Li6AsS5I in Cc was studied in r2SCAN (remark: signs depend on the cell's orientation), where its piezoelectric modulus e31 equals -0.17 C/m², its piezoelectric modulus e32 equals -0.12 C/m², its piezoelectric modulus e33 equals 0.25 C/m² and its piezoelectric modulus e35 equals -0.03 C/m².
Within r2SCAN, ZnGa2TeS3 in P1 (remark: signs depend on the cell's orientation) is found to have a piezoelectric modulus e21 of 0.05 C/m², a piezoelectric modulus e22 of 0.05 C/m², a piezoelectric modulus e23 of 0.02 C/m², a piezoelectric modulus e24 of -0.02 C/m², a piezoelectric modulus e25 of -0.05 C/m² and a piezoelectric modulus e26 of 0.03 C/m².
Cd3Se2S in Cc was studied in r2SCAN+rVV10 and r2SCAN (remark: signs depend on the cell's orientation), where its piezoelectric modulus e11 equals 0.21 C/m², its piezoelectric modulus e12 equals -0.21 C/m², its piezoelectric modulus e13 equals -0.01 C/m², its piezoelectric modulus e15 equals 0.15 C/m², its piezoelectric modulus e24 equals 0.15 C/m² and its piezoelectric modulus e26 equals -0.21 C/m².
BaHgSe2 in Pmc21 was studied in r2SCAN+rVV10 and r2SCAN (remark: signs depend on the cell's orientation), where its piezoelectric modulus e15 equals 0.34 C/m², its piezoelectric modulus e24 equals 0.05 C/m², its piezoelectric modulus e31 equals 0.30 C/m², its piezoelectric modulus e32 equals -0.01 C/m² and its piezoelectric modulus e33 equals 0.20 C/m².
ZnAlBS4 in I-4 was studied in r2SCAN (remark: signs depend on the cell's orientation), where its piezoelectric modulus e14 equals -0.10 C/m², its piezoelectric modulus e15 equals 0.01 C/m², its piezoelectric modulus e31 equals 0.05 C/m² and its piezoelectric modulus e36 equals -0.17 C/m².
C2H14Mn2N2O10P2 in P1 was studied in r2SCAN+U+rVV10 and HSE06 (remark: signs depend on the cell's orientation), where its piezoelectric modulus e31 equals -0.02 C/m², its piezoelectric modulus e32 equals 0.08 C/m², its piezoelectric modulus e33 equals 0.10 C/m², its piezoelectric modulus e34 equals -0.01 C/m², its piezoelectric modulus e35 equals -0.11 C/m² and its piezoelectric modulus e36 equals -0.02 C/m².
Within r2SCAN, NdTa7O19 in P-6c2 (remark: signs depend on the cell's orientation) is found to have a piezoelectric modulus e22 of 0.05 C/m².
Within r2SCAN and PBEsol+U, stannite Cu2CoSnS4 (remark: signs depend on the cell's orientation) is found to have a piezoelectric modulus e14 of -0.05 C/m² and a piezoelectric modulus e36 of 0.01 C/m².
GaP3O9 in Cc was studied in r2SCAN (remark: signs depend on the cell's orientation), where its piezoelectric modulus e11 equals 0.08 C/m², its piezoelectric modulus e12 equals 0.13 C/m², its piezoelectric modulus e13 equals 0.09 C/m², its piezoelectric modulus e15 equals 0.03 C/m², its piezoelectric modulus e24 equals -0.07 C/m² and its piezoelectric modulus e26 equals 0.03 C/m².
Within r2SCAN and HSE06, Eu2GeS4 in P21 (remark: signs depend on the cell's orientation) is found to have a piezoelectric modulus e14 of 0.01 C/m², a piezoelectric modulus e16 of -0.06 C/m², a piezoelectric modulus e21 of -0.05 C/m², a piezoelectric modulus e22 of -0.69 C/m², a piezoelectric modulus e23 of 0.05 C/m² and a piezoelectric modulus e25 of 0.01 C/m².
Ag2SiSe3 in Cc was studied in r2SCAN+rVV10 and r2SCAN (remark: signs depend on the cell's orientation), where its piezoelectric modulus e31 equals -0.06 C/m², its piezoelectric modulus e32 equals 0.01 C/m², its piezoelectric modulus e33 equals 0.26 C/m² and its piezoelectric modulus e35 equals 0.11 C/m².
Ag2CdSiTe2Se2 in Fmm2 was studied in r2SCAN+rVV10 and r2SCAN (remark: signs depend on the cell's orientation), where its piezoelectric modulus e15 equals -0.17 C/m², its piezoelectric modulus e24 equals 0.12 C/m², its piezoelectric modulus e31 equals -0.16 C/m², its piezoelectric modulus e32 equals 0.12 C/m² and its piezoelectric modulus e33 equals -0.01 C/m².
Cu2MgSiSeS3 in Cm was studied in r2SCAN (remark: signs depend on the cell's orientation), where its piezoelectric modulus e31 equals 0.29 C/m², its piezoelectric modulus e32 equals -0.26 C/m², its piezoelectric modulus e33 equals 0.10 C/m² and its piezoelectric modulus e35 equals -0.02 C/m².